Simulation summary

With SevenNet-0 (machine-learned potential), we obtain for HfPdNiAl in P63mc a volume of the unit cell (8 atoms) of 126.6 Å³.
Calculations on La2CuMg in P4/mmm with MACE-MPA-0 (machine-learned potential) yield a volume of the unit cell (4 atoms) of 109.5 Å³.
Calculations on Cd6Te5Se in I222 with bond-order (force field) (remark: doubtful: it relaxed to a cell whose proportions differ from the given one's by over 8%) yield a volume of the unit cell (Z = 2) of 686.5 Å³.
Calculations on Zr2Ni4ZnAl in P-3m1 with HSE yield a volume of the unit cell of 115.0 Å³, a number of formula units Z of 1 and a volume per atom of 14.38 Å³.